DFT results

At the HSEsol level, CdSbO₂F (P2₁/c, monoclinic) shows a conventional cell volume of 361.6 Å³ and a number of formula units Z of 4.
According to r²SCAN+rVV10, LiCuAl₂Te₄ (I4̄, tetragonal) has a conventional cell volume of 449.9 Å³ and a number of atoms in the cell of 16.
At the r²SCAN+rVV10 level, Li₂MgH₄ (Pbam, orthorhombic) shows a conventional cell volume (14 atoms) of 130.5 Å³.
According to DFT-r2SCAN, Pd₆Sn₂Te (P6̄2m, hexagonal) has a conventional cell volume (Z = 1) of 156.0 Å³.
According to PBE+D3, wurtzite AlAs (P63mc) has a conventional cell volume of 92.70 Å³, a number of formula units Z of 2 and a volume per atom of 23.18 Å³.
At the DFT-PBE level, SrPbHfTiO6 (Pmmm) shows a conventional cell volume of 133.1 Å³ and a number of atoms in the cell of 10.
According to DFT-PBEsol, Pb3Zn4S5Se2 (R3m) has a conventional cell volume (hexagonal axes) of 1052 Å³, a number of formula units Z of 3 and a volume per atom of 25.04 Å³.
At the r²SCAN+D3(BJ)-ATM level, BP (R3̄m, rhombohedral) shows a conventional cell volume (hexagonal axes) of 139.3 Å³, a number of atoms in the cell of 12 and a volume per atom of 11.61 Å³.